Simulation summary

Crystal; Space group; Functional; Quadrupole coupling size (Al) [MHz]; Highest NQR line (Al) [MHz]
Ir2MnAl; P4/mmm; r²SCAN; 1.63; 0.488